crystal	symmetry	case	functional	remark	result
La6MnGe2S14	P3	at 600 K	DFT-r2SCAN	-	frequency below which heat is carried (50%) 35 cm-1; frequency below which heat is carried (90%) 65 cm-1
monoclinic SnBa3P3(001) surface	P2_1/c, no. 14	terminated by Ba over Ba and Sn, from the bulk band edges	DFT-HSE06	-	surface electron affinity 1.5 eV
orthorhombic AlIn3F6	Fmmm, no. 69	-	DFT-r2SCAN	-	mean Bader basin volume (In) 27.2 Å³; mean Bader basin volume (Al) 3.0 Å³; mean Bader basin volume (F) 14.4 Å³
Sc2Mo3O12	Pbcn	Mo on Sc's site	DFT-HSE06	further charges may be stable	transition level above valence band (+3/+2) 1.59 eV; transition level below conduction band (+3/+2) 3.55 eV; transition level above valence band (+2/+1) 2.39 eV; transition level below conduction band (+2/+1) 2.76 eV; transition level above valence band (+1/0) 3.16 eV; transition level below conduction band (+1/0) 1.98 eV
monoclinic Al8Au3Ca3	C2/m, no. 12	-	DFT-r2SCAN	-	elastic constant (C46) -9.9 GPa
hexagonal CuSrAs	P-6m2, no. 187	-	DFT-r2SCAN	-	elastic constant (C11) 147 GPa; elastic constant (C12) 42.0 GPa; elastic constant (C13) 25.1 GPa; elastic constant (C33) 108 GPa; elastic constant (C44) 32.4 GPa
cubic InTi3O	Pm-3m, no. 221	double counting: fixed, bands: r2scan, kelvin: 600	r²SCAN+DMFT at 600 K with a fixed double counting, paramagnetic	-	paramagnet's gap by DMFT 0.0 eV; mass enhancement by DMFT 1.47; lasting local moment by DMFT 0.43 μB; instantaneous local moment by DMFT 1.644 μB
hexagonal FeGe	P6/mmm	neutral Ge vacancy, site 1a at 0 0 0, Ge-rich	DFT-r2SCAN	-	unrelaxed formation energy 1.61 eV; change of net moment 0.6 μB
rhombohedral Co3MgBiO8	R-3m, no. 166	at 600 kelvin	r²SCAN+U	-	cubic forces at classical thermal displacements percent of harmonic 18; four phonon percent of heat carrying phonons scattering 6; tunnelling percent of conductivity 3
tetragonal Ga2CaSiN4	I-42m, no. 121	-	DFT-r2SCAN	-	distance to the next valence band 0.48 eV
monoclinic SnCdCu2Se3S	Cm, no. 8	nickel-on-tin substitution (Ni_Sn), optimal growth conditions for forming the defect	r²SCAN with HSE06 band edges	-	formation energy with Fermi level in mid gap 1.10 eV
monoclinic SnSi3	C2/m, no. 12	neutral tin-on-silicon antisite (Sn_Si) (site 2 of 3), 32-atom cell, Si-rich growth conditions	DFT-PBEsol	-	formation energy -0.3 eV
monoclinic As2Se3	C2/m, no. 12	mobile electrons	r²SCAN + SOC	The undoped crystal's own electrons and holes change the coefficient by 10 μV/K or more up to 10¹⁹ per cm³ at 900 K, and the second set's often at heavier doping and lower temperature too. Those values hang on the gap, and on giving electrons and holes the same relaxation time. r2SCAN usually makes a gap too narrow. HSE06 gives these bands a gap of 1.03 eV	highest power factor over relaxation time (with a coefficient of at least 100 microvolt per K, 600 K) 25 ×10¹⁰ W/(m K² s)
KGaTe2	I4/mcm	-	r²SCAN+rVV10	-	volume 32 Å³ per atom
rhombohedral Ga2InAu	R3m, no. 160	-	DFT-r2SCAN	-	plasma frequency 7.95 eV; rms Fermi velocity 12.7 ×10⁵ m/s; resistivity times mean free path 10.1 ×10⁻¹⁶ Ω m²; lowest plasma frequency 7.76 eV; highest plasma frequency 8.33 eV; resistivity times mean free path along best axis 9.28 ×10⁻¹⁶ Ω m²
NaTl3In2Br6	C2/m	-	r²SCAN+rVV10	-	hole mass (at 5° from [10−1]) 0.48 m_e; hole mass (at 4° from [101]) 1.2 m_e; hole mass (along b) 2.1 m_e